First-principles data

crystal; space group; case; method; remark; result
tetragonal LiSr2AgO4; #123; -; DFT-PBEsol; -; softest optical mode frequency at q = 0 (negative if unstable) 98.65 1/cm
KGaH2; Cmcm; (001) surface, 18.0 Å film; WC; doubtful: it includes the strain energy of another functional's geometry; γ_surf 0.62 J/m2
monoclinic Ga3Al2N2Sb3; #8; (010) surface plane, 5.7 Å thick; vdW-DF3-opt2; -; surface EA 4.50 eV
cubic RePd12; #204; -; DFT-PBEsol; -; "density of electronic states g(E) within roughly 0.4 eV on either side of the Fermi level 1.195 states/eV per atom; Hill shear modulus 59.48 GPa; VRH Young's modulus 161.9 GPa; C11 285.8 GPa; C12 148.8 GPa; C44 54.14 GPa"
monoclinic Fe2Ta2O7; #12; -; r²SCAN+U; -; "DOS effective mass md* of the conduction band 2.6 m_e; Nc at 300 K 1e+20 cm^-3; energy difference from the first conduction band to the next with the same spin 0.17 eV; valence-band hole effective mass 15 m_e; hole DOS mass mdh 13 m_e; Nv at 300 K 1.2e+21 cm^-3"
rhombohedral SrPd(SO4)2; #148; -; DFT (r2SCAN); -; "hull distance 39 meV/atom; cohesive energy Ec 4.59 eV atom⁻¹; crystallographic density Dx 4.37 g/cm3"
wurtz-stannite Cu2ZnGeSe4; -; -; PET-OMat-S (machine-learned potential); -; ΔEf -0.36 eV atom⁻¹
tetragonal SrMg2In2; #139; -; DFT (r2SCAN); -; "interband part of Im ε(ω) at a photon energy of 3 eV 14; interband part of Im ε(ω) at a photon energy of 5 eV 3.0"